Computed values

| formula | symmetry | method | result |
|---|---|---|---|
| orthorhombic silicon(II) sulfide (SiS) | Cmc2$_1$, orthorhombic | r²SCAN+rVV10 and r²SCAN | elastic constant (C44) 9.8 GPa; elastic constant (C55) 16.9 GPa; elastic constant (C66) 18.2 GPa |
| rhombohedral Hf$_2$Ir$_3$Sc$_2$ | R$\bar{3}$m, rhombohedral | DFT-r2SCAN | elastic constant (C11) 273 GPa; elastic constant (C12) 118 GPa; elastic constant (C13) 115 GPa; elastic constant (C33) 212 GPa; elastic constant (C44) 83.2 GPa; elastic constant (C14) 23.3 GPa |
| triclinic Cu$_3$O$_{14}$P$_4$ | P$\bar{1}$, triclinic | DFT-r2SCAN | elastic constant (C44) 43.3 GPa; elastic constant (C55) 50.5 GPa; elastic constant (C66) 31.2 GPa; elastic constant (C14) -0.6 GPa; elastic constant (C15) -27.4 GPa; elastic constant (C16) -3.8 GPa |
| monoclinic Ba$_7$Sr$_5$ | C2/m, monoclinic | DFT-r2SCAN | elastic constant (C44) 2.5 GPa; elastic constant (C55) 10.2 GPa; elastic constant (C66) 9.7 GPa; elastic constant (C15) 0.0 GPa; elastic constant (C25) -0.4 GPa; elastic constant (C35) 0.0 GPa |
| monoclinic Cu$_3$IrLa$_6$O$_{16}$Sr$_2$ | C2/m, monoclinic | DFT-r2SCAN | elastic constant (C44) 47.6 GPa; elastic constant (C55) 49.8 GPa; elastic constant (C66) 27.4 GPa; elastic constant (C15) -6.9 GPa; elastic constant (C25) -13.3 GPa; elastic constant (C35) -1.5 GPa |
| monoclinic CsO$_{12}$P$_4$Tb | P2$_1$, monoclinic | DFT-r2SCAN | elastic constant (C46) 4.7 GPa |
| RhIrTe4 | P2/m | r²SCAN+rVV10 | elastic constant (C11) 65.3 GPa; elastic constant (C12) 35.3 GPa; elastic constant (C13) 34.9 GPa; elastic constant (C22) 127 GPa; elastic constant (C23) 68.8 GPa; elastic constant (C33) 128 GPa |
| cubic CN$_3$Ti$_4$ | Pm$\bar{3}$m, cubic | DFT-r2SCAN | elastic constant (C11) 603 GPa; elastic constant (C12) 134 GPa; elastic constant (C44) 196 GPa |
| La15GdO24 | C2 | r²SCAN and HSE06 | elastic constant (C44) 51.8 GPa; elastic constant (C55) 34.7 GPa; elastic constant (C66) 48.6 GPa; elastic constant (C15) 0.1 GPa; elastic constant (C25) 0.0 GPa; elastic constant (C35) 0.1 GPa |
| LaYPdGa | Amm2 | DFT-r2SCAN | elastic constant (C11) 99.4 GPa; elastic constant (C12) 51.0 GPa; elastic constant (C13) 50.2 GPa; elastic constant (C22) 84.4 GPa; elastic constant (C23) 62.1 GPa; elastic constant (C33) 113 GPa |
| monoclinic Lu$_{15}$O$_{24}$Sc | C2, monoclinic | DFT-r2SCAN | elastic constant (C44) 85.9 GPa; elastic constant (C55) 64.4 GPa; elastic constant (C66) 81.0 GPa; elastic constant (C15) 0.1 GPa; elastic constant (C25) -0.1 GPa; elastic constant (C35) -0.3 GPa |
| Ti4Cu3Zn2 | C2/m | DFT-r2SCAN | elastic constant (C44) 65.8 GPa; elastic constant (C55) 54.1 GPa; elastic constant (C66) 69.2 GPa; elastic constant (C15) 34.2 GPa; elastic constant (C25) 2.3 GPa; elastic constant (C35) -42.1 GPa |